Calculated properties

Pd7Pt2 in P-31m, No. 162 by r²SCAN => mean combined spin moment of each Pt atom and the polarization it induces 0.43 Bohr magnetons